formula	symmetry	case	method	remark	result
InAl2Sb3	Imm2	-	r2SCAN	-	volume 31.3 Å³/atom
C20H19O4NS	P1	-	r²SCAN+D4	-	energy of formation -0.19 eV/atom
RhSbS3	Pnma	rhodium vacancy, at the allowed chemical potentials that minimize its formation energy	r²SCAN with HSE06 band edges	further charges may be stable	formation energy with Fermi level at valence band top (charge +1) 1.92 eV; formation energy with Fermi level at valence band top (charge 0) 2.10 eV; formation energy with Fermi level at valence band top (charge -1) 2.32 eV; formation energy with Fermi level at valence band top (charge -2) 3.13 eV; formation energy with Fermi level at valence band top (charge -3) 3.25 eV
AlSbO4 (aluminium antimonate)	Cmcm	-	LAK	-	theoretical smallest direct gap 2.325 eV
ordered In0.75Al0.25As	P-43m	(210) surface, top layer As, then 2 In, from the bulk band edges	r²SCAN+rVV10	-	surface electron affinity 4.05 eV
Cu2CdSnSe2Te2	Fmm2	-	optB88-vdW	-	density of states within about 0.4 eV of the Fermi level 0.161 states/eV per atom
LiSr3IrO6	C2/c	-	r2SCAN	-	mean spins with what they induce (Ir) 1.9 μB
Sr12Pd6Bi	Im-3	-	r2SCAN	-	states at the Fermi level per eV per atom of its element (Sr 4d) 0.60; states at the Fermi level per eV per atom of its element (Pd 4d) 0.11; states at the Fermi level per eV per atom of its element (Bi 6s) 0.015; states at the Fermi level per eV per atom of its element (Bi 6p) 0.32
YRhGe2	Immm	p-type transport	r²SCAN + SOC	The undoped crystal's own electrons and holes change the coefficient by 10 μV/K or more up to 10²¹ per cm³ at 300 K, up to 10²¹ at 600 K and up to 10²¹ at 900 K, and the second set's often at heavier doping and lower temperature too. Those values, of which some even have their sign reversed, hang on the overlap, and on giving electrons and holes the same relaxation time	Seebeck coefficient at 300 K (doping 1e+18 per cm³) -3 μV/K; Seebeck coefficient at 300 K (doping 1e+19 per cm³) -3 μV/K; Seebeck coefficient at 300 K (doping 1e+20 per cm³) -3 μV/K; Seebeck coefficient at 300 K (doping 1e+21 per cm³) -1 μV/K
CaAgBi2	P4/nmm	-	r²SCAN+rVV10	-	bulk modulus 49 GPa
VPd	P4/mmm	-	vdW-DF3-opt1	-	lowest optical phonon at the zone centre (negative if imaginary) 166.2 cm⁻¹
CaTiPd2	P4/mmm	-	r2SCAN	-	quadrupole coupling size (Ti) 10.9 MHz; highest NQR line (Ti) 2.33 MHz; field gradient Vzz (Pd) -5.51 ×10²¹ V/m²; field gradient's asymmetry (Pd) 0.00; quadrupole coupling size (Pd) 88.0 MHz; highest NQR line (Pd) 26.4 MHz
CaLa2TiP4	P2/m	-	r2SCAN	-	mean distance from the La site to its 6 nearest neighbours 2.976 Å
HfFe7Co8	Pm-3m	double counting: fixed, bands: r2scan, kelvin: 600	r²SCAN+DMFT at 600 K with a fixed double counting	-	magnetic ions' share of the states at the poorer edge of the gap by DMFT, taken as 0 if there is no gap or a wide band sets it 0.00 %; mean lasting moment of the Fe atoms by DMFT 2.40 μB
TeO2Br2	P4/mmm	-	PBEsol	-	density of states within about 0.2 eV of the Fermi level 0.678 states/eV per atom
Mg5AuGa2	Pbam	-	r2SCAN	-	nearest neighbours (Mg–Au) 2.73 Å; nearest neighbours (Mg–Ga) 2.83 Å
SrMnIrO6	P312	temp. 300 K	r²SCAN+U	-	lattice thermal conductivity within one 100 nm grain (a) 5.8 W/(m K); lattice thermal conductivity within one 100 nm grain (b) 5.8 W/(m K); lattice thermal conductivity within one 100 nm grain (c) 2.9 W/(m K)
SrMg4Cu	Pmma	-	r2SCAN	-	permittivity at 633 nm (ε1) -17; permittivity at 633 nm (ε2) 18
amorphous (HfO2)0.72(TiO2)0.28	-	-	r²SCAN+rVV10	a learned potential made the glass	density 8.09 g/cm³
Nd5Ni6In11	Cmmm	-	r2SCAN	-	elastic constant (C44) 52.3 GPa; elastic constant (C55) 45.1 GPa; elastic constant (C66) 41.2 GPa
Pt5Cu6Zn	Immm	-	r2SCAN	-	permittivity at 633 nm (ε1) -7.3; permittivity at 633 nm (ε2) 22
LiRhTeO6	P-31c	-	HSE06	-	sizes of the largest moments within atomic spheres (Rh) 0.77 μB; sizes of the largest moments within atomic spheres (O) 0.16 μB
full-Heusler Co2FeAl	-	-3.6% strain along the [001] axis, no transverse cell relaxation	LDA	-	theoretical band gap 0.00 eV
Sr2ZnGe2O7	P-421m	(100) surface, top layer O, then Sr, from the bulk band edges	HSE06	-	surface electron affinity 3.24 eV